First-principles data

monoclinic MnFe₂Ga₃ (#12); r2SCAN; ρ 7.85 g/cc; E_compound − E_competing phases 13 meV/atom; E_coh per atom 3.66 eV/atom; D(E_F) 0.43 per eV per atom
tetragonal Cs₂HgAlBr₅ (#107); r2SCAN+rVV10 shifted to the HSE06 gap; E_onset (direct absorption, α = 1/μm) 4.01 eV; calculated excess of the optical onset over the energy gap 0.08 eV; E_onset (direct absorption, α = 10/μm) 4.17 eV; coefficient of direct absorption for 589 nm light 0.00 per μm; photovoltaic efficiency limit of a 0.5 μm film from direct optical transitions 0.0 %
cubic CaSiSe₃ (#221); PBEsol; softest optical mode frequency at q = 0 (negative if unstable) -101.4 cm^-1
monoclinic ordered Hg₀.₂Zn₀.₈Se (#5); HSE06; calculated smallest direct band-gap energy E_g,dir 1.71 eV